{"compound": "FeRb2F5", "space_group": "Pnma", "method": "r2SCAN+U and HSE06", "high-frequency dielectric constant": 2.22, "lattice contribution to the static dielectric constant": 4.73, "optical refractive index": 1.49, "birefringence Δn": 0.015, "optical reflectivity at photon energies below Eg": 0.039, "αe [Å³ per formula unit]": 9.04}
{"compound": "feldspar-type Ga2SrSi2O8", "method": "r2SCAN meta-GGA", "high-frequency dielectric constant": 2.67, "lattice contribution to the static dielectric constant": 5.42, "optical refractive index": 1.63, "birefringence Δn": 0.016, "optical reflectivity at photon energies below Eg": 0.058, "αe [Å³ per formula unit]": 15.6}
{"compound": "Cu2GeF6", "space_group": "P42/mnm", "method": "HSE06 hybrid DFT", "high-frequency dielectric constant": 2.50, "optical refractive index": 1.58, "birefringence Δn": 0.011, "optical reflectivity at photon energies below Eg": 0.051, "αe [Å³ per formula unit]": 8.89}
{"compound": "RbYTe2", "space_group": "P63/mmc", "method": "r2SCAN and r2SCAN+rVV10", "high-frequency dielectric constant": 5.80, "lattice contribution to the static dielectric constant": 5.31, "optical refractive index": 2.41, "birefringence Δn": 0.330, "optical reflectivity at photon energies below Eg": 0.171, "αe [Å³ per formula unit]": 21.6}
{"compound": "Li2BH6N", "space_group": "R-3", "method": "r2SCAN meta-GGA", "high-frequency dielectric constant": 2.33, "lattice contribution to the static dielectric constant": 2.60, "optical refractive index": 1.53, "birefringence Δn": 0.010, "optical reflectivity at photon energies below Eg": 0.044, "αe [Å³ per formula unit]": 6.48}
{"compound": "Cu6GeWS8", "space_group": "P63mc", "method": "HSE06 hybrid DFT", "high-frequency dielectric constant": 6.21, "optical refractive index": 2.49, "birefringence Δn": 0.014, "optical reflectivity at photon energies below Eg": 0.183, "αe [Å³ per formula unit]": 45.8}
{"compound": "TcKCl3", "space_group": "C2/c", "method": "r2SCAN and r2SCAN+rVV10", "high-frequency dielectric constant": 3.50, "lattice contribution to the static dielectric constant": 5.22, "optical refractive index": 1.87, "birefringence Δn": 0.125, "optical reflectivity at photon energies below Eg": 0.092, "αe [Å³ per formula unit]": 13.3}
{"compound": "Ag2VO8P2", "space_group": "P21/c", "method": "HSE06 hybrid DFT", "high-frequency dielectric constant": 3.34, "optical refractive index": 1.83, "birefringence Δn": 0.057, "optical reflectivity at photon energies below Eg": 0.086, "αe [Å³ per formula unit]": 17.1}